Computed values

When PbCaSr2S4 in P2/m is calculated with DFT (PBEsol), the conventional cell volume is 203.4 Å³, the number of formula units Z is 1 and the volume per atom is 25.43 Å³. When Al3Cr2Nb4C3 in C2/c is calculated with DFT (r2SCAN), the unit-cell volume is 651.8 Å³ and the number of formula units Z is 4. When GaAgZn2Sr in I4mm is calculated with DFT (r2SCAN), the volume of the conventional unit cell (10 atoms) is 209.8 Å³ and the volume per atom is 20.98 Å³. We ran LDA+U on NiC2N2S2 in C2/m and found that its volume of the unit cell (14 atoms) is 205.8 Å³.